DFT results

formula	symmetry	method	result
FePt$_{3}$Ga	C2/c, #15	r2SCAN meta-GGA	conventional cell volume 291.9 Å³; number of atoms in the cell 20
Mn$_{2}$FeRu	P4mm, #99	r2SCAN meta-GGA	volume of the unit cell (Z = 1) 53.32 Å³
Pd$_{6}$SbTe$_{2}$	I4mm, #107	HSE06 hybrid DFT	volume of the unit cell 342.7 Å³; number of formula units Z 2
Au$_{6}$In$_{2}$Bi	C2/m, #12	BEEF-vdW	cell volume (18 atoms) 391.4 Å³
Co3Pt	Pm-3m	SevenNet-l3i5 (machine-learned potential)	unit cell volume (4 atoms) 48.75 Å³; volume per atom 12.19 Å³
CsNaHf$_{2}$Ta$_{32}$Bi$_{4}$	P4mm, #99	r2SCAN+rVV10	volume of the conventional unit cell 811.2 Å³; number of atoms in the cell 40
K$_{4}$SiGeAs$_{4}$	I222, #23	r2SCAN50	volume of the conventional unit cell (20 atoms) 593.4 Å³; volume per atom 29.67 Å³
Cr$_{3}$Al$_{2}$B$_{4}$	Immm, #71	r2SCAN meta-GGA	cell volume 167.9 Å³; number of formula units Z 2; volume per atom 9.330 Å³